Computed values

RhIrGa2 in Fm-3m was studied in r²SCAN, where its reflectance (450 nm) equals 47 %, its reflectance (550 nm) equals 46 %, its reflectance (633 nm) equals 47 % and its reflectance (650 nm) equals 48 %. monoclinic Se3Ta2 in P2_1/m, no. 11 (biaxially strained by -3% in the (010) plane) was studied in GGA-PBEsol, where its lowest optical phonon at the zone centre (negative if imaginary) equals 82.44 cm⁻¹. rhombohedral Br6LiNa2Sc in R3, no. 146 was studied in r2SCAN+rVV10, where its energy above hull equals 23 meV/atom, its cohesive energy equals 3.53 eV/atom and its density equals 3.57 g/cm³. YAuZn in Pnma was studied in r²SCAN, where its interband ε2 (0.5 eV) equals 83, its interband ε2 (0.75 eV) equals 57, its interband ε2 (1 eV) equals 42, its interband ε2 (1.25 eV) equals 26, its interband ε2 (1.5 eV) equals 19 and its interband ε2 (2 eV) equals 12. Within GGA-PBEsol, Ca2Mn2SbAsH2 in P21/m (2 + 2 superlattice) (remark: not the ground state) is found to have a density of 5.180 g/cm³, a mean distance to the nearest neighbour of 2.325 Å, a lattice constant a of 7.801 Å, a lattice constant b of 3.876 Å, a lattice constant c of 8.243 Å and a β of the conventional cell of 90.00 °. Within r²SCAN, orthorhombic magnesium cyanamide (MgCN2) in Pnma, no. 62 is found to have a field gradient Vzz (Mg) of -0.39 ×10²¹ V/m², a field gradient's asymmetry (Mg) of 0.67, a quadrupole coupling size (Mg) of 1.90 MHz, a highest NQR line (Mg) of 0.530 MHz, a field gradient Vzz (C) of -4.51 ×10²¹ V/m² and a field gradient's asymmetry (C) of 0.02. cubic Fe11Si5 in Pm-3m, no. 221 was studied in r²SCAN, where its volume equals 10.6 Å³/atom. Within r2SCAN+rVV10, Ba2Sr5Bi3P2 in I4/mmm is found to have a plasma frequency of 1.57 eV, a rms Fermi velocity of 3.31 ×10⁵ m/s, a resistivity times mean free path of 70.6 ×10⁻¹⁶ Ω m², a lowest plasma frequency of 0.94 eV, a highest plasma frequency of 1.81 eV and a resistivity times mean free path along best axis of 54.5 ×10⁻¹⁶ Ω m².